## MgAgInSe3 in Cm
PET-OMat-S+D3(BJ) (machine-learned potential) results
volume of the unit cell: 325.6 Å³
number of formula units Z: 2

## Sc2TcSi in Fm-3m
r²SCAN results
unit cell volume: 270.6 Å³
number of atoms in the cell: 16

## rock-salt gallium phosphide in Fm-3m
SG4 results
unit-cell volume (Z = 4): 130.3 Å³
volume per atom: 16.29 Å³

## SrLi2S2 in P-3m1
vdW-DF3-opt2 results
unit cell volume: 100.3 Å³
number of atoms in the cell: 5

## MgNb2O6 in P-31m
r²SCAN results
volume of the unit cell (Z = 1): 104.5 Å³

## ordered Zr0.5Hf0.5O2 in Pmmn
r²SCAN results
conventional cell volume: 133.4 Å³
number of atoms in the cell: 12

## Sr3Mg2As4 in C2/m
PET-OMat-S (machine-learned potential) results
volume of the unit cell (Z = 2): 485.6 Å³

## InPuBr5 in P-1
r2SCAN+rVV10 results
unit cell volume (Z = 2): 470.0 Å³
volume per atom: 33.57 Å³